At the rigid-ion Morse (force field) level, alpha-quartz GeO2 shows a unit cell volume (Z = 3) of 149.6 Å³.